Computed values

As2Ga5PSb2 [I-4m2] by DFT-r2SCAN → cell volume V 490.8 Å³, number of formula units Z 2
BaHfTe2 [P63/mmc] by DFT-r2SCAN → volume of the conventional unit cell (8 atoms) 249.0 Å³
F8TaY [Pc] by r2SCAN+rVV10 → cell volume 243.8 Å³, number of formula units Z 2
AsGa2InSb2 [I-4m2] by SevenNet-l3i5+D3(BJ) (machine-learned potential) → volume of the conventional unit cell 342.6 Å³, number of atoms in the cell 12, volume per atom 28.55 Å³
HgMg3Se3Te [P3m1] by r2SCAN+rVV10 → unit cell volume 225.9 Å³, number of formula units Z 1
Au3Cu2 [C2/m] by DFT-PBEsol → unit cell volume (Z = 2) 148.8 Å³
wurtzite indium monoarsenide [P63mc] by DFT-PBE → volume of the conventional unit cell 117.6 Å³, number of formula units Z 2
zirconium orthogermanate [R-3m] by rigid-ion Morse (force field) → unit cell volume (hexagonal axes, Z = 6) 957.8 Å³